First-principles data

According to PBE, Sn$_6$Ge$_5$Si in No. 8 has a volume of the unit cell (24 atoms) of 712.4 Å³.
At the PET-OMat-S (machine-learned potential) level, GeSi$_5$C$_5$Sn in No. 156 shows a volume of the conventional unit cell (Z = 1) of 153.7 Å³.